Computed values

crystal	symmetry	method	remark	result
orthorhombic Cs1 Cu1 Na2 O2	Fmmm, no. 69	PBEsol	doubtful: it relaxed to a cell whose proportions differ from the given one's by over 8%	unit-cell volume 421.4 Å³; number of formula units Z 4; volume per atom 17.56 Å³
monoclinic K1 Na1 Pb1 S2	C2/m, no. 12	r2SCAN+rVV10	-	volume of the conventional unit cell 599.4 Å³; number of atoms in the cell 20
rhombohedral rhodium (Rh)	R-3m, no. 166	r2SCAN	-	unit cell volume (hexagonal axes) 124.2 Å³; number of atoms in the cell 9
CdI2-type tin diselenide	-	r2SCAN+rVV10	-	unit cell volume (Z = 1) 78.96 Å³
tetragonal Al1 Ga2 Nb1	I-4m2, no. 119	PBEsol	-	volume of the unit cell 123.8 Å³; number of atoms in the cell 8; volume per atom 15.48 Å³
trigonal C2 Cs2 Pt1	P-3m1, no. 164	PET-OMat-S (machine-learned potential)	-	volume of the conventional unit cell (Z = 1) 150.3 Å³; volume per atom 30.07 Å³
D024 TiNi3	-	MEAM (force field)	-	volume of the unit cell 192.3 Å³; number of formula units Z 4
monoclinic O6 Si2 Ti1	C2, no. 5	r2SCAN+rVV10	-	unit-cell volume (18 atoms) 247.1 Å³
orthorhombic Ca4 Ga1 Sn3	Pmm2, no. 25	r2SCAN	-	unit cell volume 235.0 Å³; number of atoms in the cell 8
LaYO2	R-3m	r2SCAN	-	volume of the unit cell (hexagonal axes) 252.4 Å³; number of atoms in the cell 12
trigonal ordered GaTe0.5Se0.5	P3m1, no. 156	r2SCAN+D3(BJ)	-	unit cell volume 438.1 Å³; number of atoms in the cell 16
orthorhombic ordered Ta0.5Nb0.5N	Fmmm, no. 69	PET-OMAD-S (machine-learned potential)	-	conventional cell volume (48 atoms) 598.1 Å³
orthorhombic iron oxybromide (FeOBr)	Pmmn, no. 59	r2SCAN+U	-	unit cell volume 112.7 Å³; number of atoms in the cell 6
orthorhombic Ag1 Ni1 Si6 Sr2	Amm2, no. 38	HISS	-	unit cell volume 363.3 Å³; number of atoms in the cell 20
TaReS2Te2	Imm2	r2SCAN	-	cell volume V 554.5 Å³; number of atoms in the cell 24
TaRh6In5	Cmmm	r2SCAN	-	volume of the unit cell 393.4 Å³; number of formula units Z 2